First-principles data

[r²SCAN] NbMoN2 [Pmc21]: density of states N(E) averaged over approximately EF ± 0.2 eV = 0.402 states/eV per atom
[r2SCAN+rVV10] Sc3Co [P63/mmc]: density of states N(E) averaged over approximately EF ± 0.2 eV = 1.426 states/eV per atom